First-principles data

compound; symmetry; method; result
Ta-Ir compound TaIr₂; P2/m, No. 10; HSE06; "conventional cell volume (Z = 2) 90.50 Å³; volume per atom 15.08 Å³"
lead tungsten oxide (PbWO₃); Pm3̄m, No. 221; HSE12; conventional cell volume (Z = 1) 63.08 Å³
lead scandium bismuth oxide (Pb₂ScBiO₆); Fm3̄m, No. 225; r2SCAN; conventional cell volume (40 atoms) 569.2 Å³
Co-Ni-Al compound Co₇Ni₂Al; P2/m, No. 10; r2SCAN; conventional cell volume (10 atoms) 111.1 Å³
hafnium rhodium arsenide (HfRhAs); Pnma, No. 62; r2SCAN; "conventional cell volume 194.2 Å³; number of atoms in the cell 12; volume per atom 16.18 Å³"
C2 In1 S1 Zr4; P6̄m2, No. 187; r2SCAN; conventional cell volume (8 atoms) 135.7 Å³
ZrTiNb4; P-3m1; r2SCAN; "conventional cell volume (6 atoms) 111.8 Å³; volume per atom 18.63 Å³"
zirconium niobium oxide (Zr₂NbO₆); Immm, No. 71; SevenNet-l3i5 (machine-learned potential); "conventional cell volume 201.6 Å³; number of atoms in the cell 18"
lanthanum gallium oxide (La₂Ga₄O₉); Pnma, No. 62; r2SCANh; "conventional cell volume 774.0 Å³; number of atoms in the cell 60; volume per atom 12.90 Å³"
N2 S1 Zr3; P6₃/mmc, No. 194; PBEsol; conventional cell volume (12 atoms) 161.5 Å³
Lu1 O1 Si1; R3̄m, No. 166; MS1; conventional cell volume (hexagonal axes, Z = 6) 293.1 Å³
GaAl3N3P; Amm2; HSE12s; conventional cell volume (Z = 2) 201.3 Å³